With PBEsol+SOC, we obtain for tetragonal CrPd₈ (I4/mmm) (antiferromagnetic order between adjacent (110) planes) a magnetic moment of 0.00 Bohr magnetons per atom.
Calculations on LaMgFe2Al7 (Pbam) with r2SCAN yield a magnetic moment of 0.00 Bohr magnetons per atom.
With r2SCAN+U, we obtain for orthorhombic Mn₂OF₃ (Amm2) a magnetic moment of 1.50 Bohr magnetons per atom.
Calculations on tetragonal FeRuPd₂Al₄ (P4/mmm) with r2SCAN yield a magnetic moment of 0.00 Bohr magnetons per atom.
With r2SCAN, we obtain for tetragonal Ti₅Co₄Au (P4/mmm) a magnetic moment of 0.45 Bohr magnetons per atom.
With r2SCAN, we obtain for tetragonal Fe₄Rh₅Cu (P4/mmm) a magnetic moment of 1.84 Bohr magnetons per atom.
Calculations on Na3GeTaSi3O12 (Ia-3) with r2SCAN yield a magnetic moment of 0.00 Bohr magnetons per atom.
With r2SCAN, we obtain for BaLaThCu2AuBi4 (Cc) a magnetic moment of 0.00 Bohr magnetons per atom.
Calculations on trigonal cesium hexafluororhenate(IV) (P-3m1) (biaxial ε_∥ = +1.5%, (0001) plane) with LDA yield a magnetic moment of 0.33 Bohr magnetons per atom.
Calculations on monoclinic La₄PN₂Te₂ (C2/m) with r2SCAN+rVV10 yield a magnetic moment of 0.00 Bohr magnetons per atom.
Calculations on orthorhombic RbLiCuF₆ (Imma) with r2SCAN yield a magnetic moment of 0.00 Bohr magnetons per atom.
Calculations on tetragonal Mo₄CrMn₃ (P4/mmm) with vdW-DF-C09 yield a magnetic moment of 0.00 Bohr magnetons per atom.
Calculations on Fe3GaAl2 (P4/mmm) with r2SCAN (remark: doubtful: it relaxed to a cell whose proportions differ from the given one's by over 8%) yield a magnetic moment of 1.02 Bohr magnetons per atom.
Calculations on Cu3CoS4 (P-43m) with r2SCAN yield a magnetic moment of 0.00 Bohr magnetons per atom.
Calculations on hexagonal TiNb₃Te₆ (P6₃22) with r2SCAN+rVV10 yield a magnetic moment of 0.11 Bohr magnetons per atom.
Calculations on triclinic CaCr₂(P₂O₇)₂ (P1) with r2SCAN+U yield a magnetic moment of 0.00 Bohr magnetons per atom.
Calculations on orthorhombic ordered ScSe₀.₂₅S₀.₇₅ (Cmmm) with r2SCAN yield a magnetic moment of 0.00 Bohr magnetons per atom.
Calculations on monoclinic SrCaCrNbO₆ (Pc) with r2SCAN+U yield a magnetic moment of 0.00 Bohr magnetons per atom.
With r2SCAN, we obtain for MgFe4Ge6 (I-42m) a magnetic moment of 0.00 Bohr magnetons per atom.
Calculations on monoclinic Rb₃PuBr₇ (Cm) with r2SCAN+U yield a magnetic moment of 0.00 Bohr magnetons per atom.
With r2SCAN, we obtain for tetragonal TiNbO₄ (I-4m2) a magnetic moment of 0.13 Bohr magnetons per atom.
With r2SCAN+rVV10, we obtain for monoclinic Tc₂Cl₈F (C2/m) a magnetic moment of 0.00 Bohr magnetons per atom.
Calculations on Zr4TiIn5 (P4/mmm) with r2SCAN yield a magnetic moment of 0.00 Bohr magnetons per atom.
Calculations on tetragonal FePdGa₂ (P4/mmm) with r2SCAN yield a magnetic moment of 0.00 Bohr magnetons per atom.
Calculations on Ni2Zr3B2N3 (I4/mmm) with r2SCAN yield a magnetic moment of 0.00 Bohr magnetons per atom.
Calculations on Sc2TiN3 (P-3m1) with r2SCAN yield a magnetic moment of 0.00 Bohr magnetons per atom.
With r2SCAN+rVV10, we obtain for cubic Fr₂LiYbI₆ (Fm-3m) a magnetic moment of 0.09 Bohr magnetons per atom.
With WC, we obtain for CoPd2Ni6 (C2/m) a magnetic moment of 0.73 Bohr magnetons per atom.
With r2SCAN, we obtain for monoclinic Sc₄FeAu (C2/c) a magnetic moment of 0.00 Bohr magnetons per atom.
With r2SCAN, we obtain for monoclinic Fe₂Ga₉ (P2₁/c) a magnetic moment of 0.00 Bohr magnetons per atom.
Calculations on orthorhombic FrMnBr₂Cl (Cmcm) with r2SCAN+rVV10 (remark: not the ground state) yield a magnetic moment of 1.00 Bohr magnetons per atom.
With r2SCAN, we obtain for MgLa2FeO6 (C2/m) (at 6 GPa) (remark: doubtful) a magnetic moment of 0.20 Bohr magnetons per atom.